Calculated properties

PBEsol predicts that GeSb₂S₂Te₂ in Imm2 has a volume of the conventional unit cell (Z = 2) of 382.1 Å³.
r²SCAN+rVV10 predicts that Cs₂BaP₂O₆ in R-3m has a volume of the conventional unit cell (hexagonal axes, Z = 3) of 622.7 Å³ and a volume per atom of 18.87 Å³.
r2SCAN predicts that NaBiSeTe in R3m has a volume of the conventional unit cell (hexagonal axes, Z = 3) of 357.9 Å³.
PBEsol predicts that the Cu-Hf compound CuHf in Pm-3m has a volume of the conventional unit cell (2 atoms) of 32.50 Å³.
r²SCAN+rVV10 gives MgNiAl6V8O32 in R3 a volume of the conventional unit cell (hexagonal axes, 144 atoms) of 1699 Å³ and a volume per atom of 11.80 Å³.
r2SCAN predicts that the Ba-In-Ga compound BaInGa in C2/m has a volume of the conventional unit cell of 350.8 Å³ and a number of formula units Z of 4.
PBEsol+D3(BJ) predicts that KInS (potassium indium sulfide) in P2₁/m (remark: doubtful: it relaxed to a cell whose proportions differ from the given one's by over 8%) has a volume of the conventional unit cell of 157.1 Å³, a number of formula units Z of 2 and a volume per atom of 26.19 Å³.
r2SCAN predicts that the Cs-Cu-Bi compound Cs₂CuBi in Cmcm has a volume of the conventional unit cell (16 atoms) of 681.1 Å³.
GFN1-xTB (tight binding) predicts that W2SnMoS8 in P3m1 (remark: doubtful: it relaxed to a cell whose proportions differ from the given one's by over 8%) has a volume of the conventional unit cell of 204.8 Å³ and a number of atoms in the cell of 12.
r²SCAN+U gives KNaO (potassium sodium oxide) in P4/nmm a volume of the conventional unit cell of 97.14 Å³ and a number of formula units Z of 2.
LDA gives the Ta-W-Mo compound Ta₂W₃Mo₂ in R-3m a volume of the conventional unit cell (hexagonal axes) of 330.8 Å³ and a number of atoms in the cell of 21.
MACE-MPA-0 (machine-learned potential) predicts that the La-Ag-Zn-Ga compound LaAgZnGa₂ in I-4m2 has a volume of the conventional unit cell (10 atoms) of 208.8 Å³ and a volume per atom of 20.88 Å³.